We ran MACE-MPA-0 (machine-learned potential) on orthorhombic NiGe in Pnma and found that its conventional cell volume (Z = 4) is 109.7 Å³.
We ran r2SCAN meta-GGA on HfZr$_{2}$Si in P4$_{2}$/n and found that its cell volume (32 atoms) is 652.5 Å³.
We ran GGA-PBEsol on ZrSi$_{2}$ in P6$_{4}$22 and found that its unit cell volume is 146.4 Å³ and its number of atoms in the cell is 9.
We ran GGA-PBEsol on BaFe2Se4 in I4/m (remark: not the ground state; doubtful) and found that its cell volume V is 308.9 Å³ and its number of atoms in the cell is 14.